{"compound": "monoclinic La4CuGa", "space_group": "P21/m", "method": "DFT (r2SCAN)", "La-5d N(EF) per eV per La atom": 0.92, "La-4f N(EF) per eV per La atom": 0.11, "Cu-3d N(EF) per eV per Cu atom": 0.088, "Ga-4s N(EF) per eV per Ga atom": 0.027, "Ga-4p N(EF) per eV per Ga atom": 0.41}